With r2SCAN+rVV10, we obtain for Pnma La2TiO5(001) on Pm-3m SrTiO3(110) an ideal work of separation of 1.60 J/m2, a shortest nearest-neighbor distance across the interface of 1.92 angstrom and an interface dipole (ID) of -1.52 eV.
Calculations on Ca₃SiO(001) on a cubic LaAlO₃(110) substrate with r2SCAN+rVV10 yield an ideal work of separation of 0.976 J/m2, a shortest nearest-neighbor distance across the interface of 2.17 angstrom and an interface dipole (ID) of -0.520 eV.
With r2SCAN+rVV10, we obtain for CuAl₂(110) on an Os(0001) substrate an ideal work of separation of 4.71 J/m2, a shortest nearest-neighbor distance across the interface of 2.56 angstrom and a contact potential difference of -0.98 eV.
With r2SCAN+rVV10, we obtain for the Cr(110)/MgTiO₃(101̄4) (ilmenite type) interface (remark: this method failed a lab check: a work of adhesion's change between two substrates) an ideal work of separation of 1.94 J/m2, a work of adhesion Wad (at most 2γ_metal) of 1.94 J/m2 and a contact angle of 112 °.
With r2SCAN+rVV10, we obtain for P63/mmc Hf(0001) on R-3m Bi2Te3(0001) (remark: this method failed a lab check: work of separation) an ideal work of separation of 2.15 J/m2.
Calculations on P63/mmc Sr(0001) on Fm-3m LiF(100) with r2SCAN+rVV10 (remark: this method failed a lab check: work of separation) yield an ideal work of separation of 0.156 J/m2.
Calculations on the Ir(001)/Ti-terminated TiB₂(0001) (aluminium diboride type) interface with r2SCAN+rVV10 yield an ideal work of separation of 7.39 J/m2, a work of adhesion Wad (at most 2γ_metal) of 7.11 J/m2, a contact angle of 0 ° and an interface spacing of 2.08 angstrom.
With r2SCAN+rVV10, we obtain for NiAl(110) on PbF2(111) (fluorite structure) (remark: this method failed its lab check) an ideal work of separation of 0.78 J/m2, a work of adhesion Wad (at most 2γ_metal) of 0.78 J/m2 and a contact angle of 128 °.